Calculated properties

WC gives Cs2Rb2Li2BiSb (space group Pm) a mean electron mass of 0.15 m_e.
r2SCAN gives BaSrCa2Pt (space group P4/mmm, no. 123) an energy of formation of -0.45 eV/atom.
r2SCAN+rVV10 gives Ca3MgTe4 (space group Cmmm, no. 65) a bulk modulus of 44 GPa.
r2SCAN with HSE06 band edges gives O-site Cl in kyawthuite (bismuth antimonate) (at (0.19, 0.46, 0.68), Wyckoff 8f, defect E_form minimized over allowed chemical potentials) a formation energy with Fermi level at valence band top (charge +1) of -0.35 eV and a formation energy with Fermi level at valence band top (charge -1) of 7.54 eV.
r2SCAN+U gives Ti7W6O30 (space group P1, no. 1) an elastic constant (C44) of 63.8 GPa, an elastic constant (C55) of 67.8 GPa, an elastic constant (C66) of 57.3 GPa, an elastic constant (C14) of 4.0 GPa, an elastic constant (C15) of -2.9 GPa and an elastic constant (C16) of 0.9 GPa.
r2SCAN predicts that Ba3CdPu2O9 (space group P-3m1, no. 164) has a volume of 16.2 Å³/atom.
PBEsol gives AgZn2GaS2Se2 (space group Cm) a volume of 21.8 Å³/atom.
r2SCAN predicts that a (01-11) slab of Fe2Ni (space group P-3m1, no. 164) has a work function of 4.87 eV.
r2SCAN predicts that La4O4S3 (space group Amm2, no. 38) (300 K) has a median speed (heat carriers along the best direction) of 1.9 km/s and a median lifetime (heat carriers along the best direction) of 9.7 ps.
r2SCAN predicts that AuSb (space group Fm-3m, no. 225) has a bulk modulus of 94 GPa.
r2SCAN gives BiGa2SbO8 (space group Cmmm, no. 65) an electron density of states mass of 0.18 m_e, an effective density of conduction states at 300 K of 1.9e+18 per cm³, a distance to the next conduction band of 3.83 eV, a hole mass of 1.6 m_e, a hole density of states mass of 1.5 m_e and an effective density of valence states at 300 K of 4.7e+19 per cm³.
r2SCAN+U predicts that KW6O14(PO4)2 (space group Pm) has a net moment of 0.00 μB/atom.
r2SCAN+rVV10 predicts that BaLaAuSe3 (space group Cmcm, no. 63) has a field gradient Vzz (Ba) of -2.70 ×10²¹ V/m², a field gradient's asymmetry (Ba) of 0.52, a quadrupole coupling size (Ba) of 15.4 MHz, a highest NQR line (Ba) of 8.03 MHz, a field gradient Vzz (La) of 3.32 ×10²¹ V/m² and a field gradient's asymmetry (La) of 0.37.
HISS+SOC gives Ti2Se (space group P63/mmc, no. 194) (remark: without LO-TO splitting) a top optical phonon of 360 cm-1.
the study of adsorption in HSE06 (starting from r2SCAN's structures) predicts that the (100) surface of SrHfO3 (space group Pnma) has an adsorption energy of F by HSE06 of 0.33 eV.
r2SCAN gives MgPd7Sb2 (space group I4/mmm, no. 139) (remark: metallic, and in good metals electrons carry most of the heat) a bulk over shear modulus of 3.26, a longitudinal sound speed of 4.48 km/s, a transverse sound speed of 2.09 km/s, a mean sound speed of 2.36 km/s, a Debye temperature of 270 K and a minimum lattice thermal conductivity of 0.71 W/(m K).
r2SCAN+rVV10 with HSE06 band edges gives interstitial H in ZnBr2 (space group I41/acd) (in the growth that favours it most) a formation energy with Fermi level in mid gap of 2.03 eV.
r2SCAN gives Mg2CdZn2Se5 (space group I-4m2) a lowest optical phonon at the zone centre (negative if imaginary) of 41.58 cm⁻¹, a mean lattice thermal conductivity at 300 K of 7.572 W/(m K), a lattice thermal conductivity across the c axis at 300 K of 8.961 W/(m K) and a mean lattice thermal conductivity at 300 K with a single isotope of each element of 7.892 W/(m K).
r2SCAN gives a (100) slab of Heusler AgAuZn2 (terminated by half a plane of Zn, with AgAu beneath) a surface energy of 1.00 J/m2.
the study of adsorption in BEEF-vdW (on RPBE's structures) gives a (100) slab of Hf2S3 (space group Fddd, no. 70) (slab: large) a spread of the adsorption energy of H over BEEF-vdW's ensemble of 0.17 eV.
r2SCAN predicts that HfTiFeIr (space group F-43m, no. 216) has a unscreened plasma energy of free electrons of 3.78 eV, a lowest plasmon of 14.52 eV, a sunlight absorbed by an opaque piece of 43 %, a daylight through a 10 nm film of 21 % and a mean interband ε2 from 800 to 2500 nm of 37.
r2SCAN predicts that the 99Ru Mössbauer effect in Mg2MoRu (space group P4mm, no. 99) has an isomer shift against Ru metal (Ru) of -0.06 mm/s, a quadrupole coupling (Ru) of -0.29 mm/s, a field gradient Vzz (Ru) of -3.71 ×10²¹ V/m² and a field gradient's asymmetry (Ru) of 0.00.
PBEsol+DMFT at 600 K with a fixed double counting, paramagnetic gives MnNb4Te4 (space group Ibam) (double counting: fixed, bands: pbesol, kelvin: 600) a paramagnet's gap by DMFT of 0.0 eV, a mass enhancement by DMFT of 1.53, an electronic heat capacity coefficient γ by DMFT, per formula unit of 26.6 mJ/(mol K²), a paramagnet's largest lasting local moment along one axis by DMFT of 0.93 μB and a largest instantaneous local moment along one axis by DMFT of 2.18 μB.
r2SCAN gives LiGaGe-type lithium zinc antimonide (remark: signs depend on the cell's orientation) a piezoelectric strain coefficient (d15) of -2.0 pC/N, a piezoelectric strain coefficient (d31) of -3.2 pC/N and a piezoelectric strain coefficient (d33) of 5.0 pC/N.